DFT results

Calculations on Ba2Hg(BO3)2 in Aea2 with r2SCAN0 yield a total spin moment per formula unit of 0.00 μB.
Calculations on tetragonal BaOsSi (barium osmium silicide) in No. 129 with vdW-DF3-opt2 yield a total spin moment per formula unit of 0.00 μB.
With r²SCAN, we obtain for Pa2GeS in P4/mmm a total spin moment per formula unit of 0.00 μB.
With r²SCAN, we obtain for tetragonal Fe-Pt-Pd-Ni compound Fe2PtPdNi2 in No. 123 (remark: another spin order may be lower) a total spin moment per formula unit of 8.31 μB.
With r2SCAN+rVV10, we obtain for tetragonal TiCoNi2Sb4 (titanium cobalt nickel antimonide) in No. 123 (remark: the magnetic order is undecided) a total spin moment per formula unit of 1.05 μB.
Calculations on monoclinic LiGdTi2O6 (lithium gadolinium titanium oxide) in No. 11 with r2SCAN+U (remark: the magnetic order is undecided) yield a total spin moment per formula unit of 0.00 μB.
With PBE, we obtain for Mg2PtCuIn2 in F222 a total spin moment per formula unit of 0.00 μB.
With r2SCAN+rVV10, we obtain for tetragonal PtGa2Se4 (platinum gallium selenide) in No. 87 a total spin moment per formula unit of 0.00 μB.